Calculated properties

crystalline Mo₃Au in contact with a-HfSiO₄, with 2 O/nm² at the interface by r2SCAN with HSE06 band edges (remark: a learned potential made the glass; doubtful) -> hole barrier 3.849 eV